SnAg2SrSe2S2 (C2, #5), at 300 K by r2SCAN+rVV10 => frequency below which heat is carried (50%) 28 cm-1, frequency below which heat is carried (90%) 103 cm-1
AlInMnSe4 (I-4, #82), at 600 K by r2SCAN+rVV10 => frequency below which heat is carried (50%) 33 cm-1, frequency below which heat is carried (90%) 62 cm-1